DFT results

Boltzmann equation in r2SCAN run on ZnBeO2 (space group Pna21), temperature: 300 finished: average κ_L (r2SCAN, 300 K) = 22.98 W m⁻¹ K⁻¹, lattice contribution to the thermal conductivity along the least conducting axis at 300 K, calculated by solving the BTE with the r²SCAN functional = 20.71 W m⁻¹ K⁻¹, lattice thermal conductivity anisotropy ratio κ_max/κ_min at 300 K (BTE, r2SCAN) = 1.17, average relative linewidth ⟨Γ/ω⟩ at 300 K from the r2SCAN phonon Boltzmann equation = 0.91 %, fractional contribution of intermode tunnelling to κ_ph at T = 300 K from the phonon Boltzmann equation in r2SCAN = 1.62 %